Computed values

Crystal, Symmetry, Case, Theory, Remark, Result, experimental value
Fe₂MnNNi, P4/mmm, -, r2SCAN, -, unscreened intraband plasma energy 3.28 eV; smallest principal value of unscreened ħω_p 3.10 eV; lowest plasmon excitation energy 12.71 eV; solar energy absorption of an opaque layer 49 %; light transmittance τv of a 10 nm layer 27 %; spectral extent of optical hyperbolicity 0.00 eV, -
AgGaS2, Pna21, -, r2SCAN, -, hull distance 0.0 meV per atom; atomization energy per atom 3.54 eV/atom; mass per unit volume 4.65 g/cm3, "AgGaS2 (chalcopyrite, I-42d): density = 4.72 g/cm³ (X-ray)"
CdMgS₄Zn₂, Cm, +1.6% isotropic strain within the (001) plane, r²SCAN+SOC, -, strain energy per atom 2.993 meV per atom; average in-plane stress (tensile positive) 1.373 GPa, -
AuBa₇Pd₄, Cm, -, r2SCAN, -, elastic stiffness C46 0.4 GPa, -
CCa₂Fe₂Ge₂, C2/m, -, r2SCAN, -, shear modulus 53.2 GPa; Young's modulus E 129 GPa; Poisson ratio 0.21; mass per unit volume 4.83 g/cm3; bulk modulus (K) 74.3 GPa; universal anisotropy 0.28, -
Au₄Mg₅Zr, P4/mmm, -, r2SCAN, -, abs(m_spin) on Zr (SOC) 0.51 μB, -
C₂Pb₂Ta₃Ti, P3m1, -, PBEsol, -, mean density of states in a window of roughly ±0.2 eV centred on EF 0.438 states/eV per atom; Hill-averaged shear modulus GH 79.84 GPa; aggregate Young's modulus Y (VRH) 205.2 GPa; C11 272.0 GPa; C12 103.7 GPa; C13 109.1 GPa, -
La₃Zn₂, I4/mmm, -, r2SCAN, -, lowest zone-center optical phonon frequency (negative if imaginary) 55.04 cm-1, -
Hf₃In₄Ti₂, C2/m, -, r2SCAN, -, zz component of the Ti electric-field-gradient tensor in its principal axis system -3.64 ×10²¹ V/m²; η of the EFG at Ti 0.87; Ti NQCC (absolute value) 21.8 MHz; highest-frequency Ti NQR line 4.28 MHz, -
Heusler AlCu₂Ti, -, -, optB88-vdW, -, mean density of states in a window of roughly ±0.4 eV centred on EF 0.484 states/eV per atom, -
LaNiPdGa, R3m, -, r2SCAN, -, incompressibility 91 GPa, -
AgI₃Rb₂, Pnma, -, r²SCAN+rVV10, -, me* (DOS) 0.34 mₑ; effective conduction band density of states (300 K) 4.9e+18 cm⁻³; energy of the next conduction band above the lowest one 0.24 eV; effective mass of holes 6.0 mₑ; mdh* 6.6 mₑ; NV (300 K) 4.3e+20 cm⁻³, -
As₇Bi₂₃MoSbSe₂₄, Cm, -, r²SCAN+rVV10, the magnetic order is undecided, net magnetic moment μ 0.1 μB/atom, -
lithium tellurate (Li₂TeO₄), P4₁22, -, r2SCAN, -, nearest-neighbour bond length d(Te–O) 1.84 Å; nearest-neighbour bond length d(Li–O) 1.94 Å, -
CsCuC2, P42/mmc, +1.5% uniaxial strain along [110], MS-B86bl, -, strain energy per atom 0.144 meV per atom; σ_uniaxial (tensile > 0) 0.101 GPa, -
HgNiO₂, R3̄m, temperature: 300, r²SCAN+U, -, relative weight of four-phonon processes in the scattering of heat-conducting phonons at 300 K (r2SCAN+U Boltzmann transport) 8.8 %; r2SCAN+U BTE phonon MFP at 50% thermal conductivity accumulation at 300 K 61.9 nm, -
O₄PdRh, Fdd2, -, r2SCAN, -, net magnetic moment μ 0.2 μB/atom, -
"Ta₂O₅–ZrO₂ glass (58.7 mol% Ta₂O₅, 41.3 mol% ZrO₂)", -, -, r²SCAN+rVV10, a learned potential made the glass, Cahill minimum lattice thermal conductivity at 300 K 0.83 W m-1 K-1; Cahill-Pohl minimum thermal conductivity at high temperature 0.90 W m-1 K-1; longitudinal wave velocity 4.37 km/s; transverse speed of sound 2.36 km/s, -
O₂PtZn, Pmn2₁, -, r2SCAN, -, calculated bandgap 1.6 eV, -
silver metagermanate (Ag₂GeO₃), P2₁2₁2₁, electrons, HSE06 with spin–orbit coupling, -, "Seebeck coefficient (1e+18 cm⁻³ doping, 300 K) -375 uV/K; Seebeck coefficient (1e+19 cm⁻³ doping, 300 K) -186 uV/K; Seebeck coefficient (1e+20 cm⁻³ doping, 300 K) -55 uV/K", -
Mg₂N₂Sr, P3̄m1, Fe dopant on a Mg site, r²SCAN with HSE06 band edges, -, (4+/3+) thermodynamic transition level below the conduction band edge 2.80 eV; (3+/2+) thermodynamic transition level below the conduction band edge 2.73 eV; (2+/+) thermodynamic transition level above the valence band edge 0.39 eV; (2+/+) thermodynamic transition level below the conduction band edge 2.52 eV, -
Sc(OH)Br₂·5H₂O, P1̄, -, r²SCAN+rVV10 shifted to the HSE06 gap, -, long-wavelength refractive index 1.62; optical dielectric constant 2.61; refractive index at 589 nm 1.64; zero-frequency electronic birefringence Δn(0) 0.079; double refraction for 589 nm light 0.082; Abbe's number 45, -
Ba2MnS4, Pnma, -, r²SCAN+rVV10, -, elastic stiffness C44 15.5 GPa; elastic stiffness C55 13.3 GPa; elastic stiffness C66 20.8 GPa, -
Fe₇O₁₅Ti₃, P1̄, -, r²SCAN+U, -, mass per unit volume 4.93 g/cm3; energy above the convex hull of competing phases 5 meV per atom, -